Formula; Symmetry; Functional; Density of states within about 0.2 eV of the Fermi level [states/eV per atom]
Mo5Ni; Cmmm; HISS; 0.698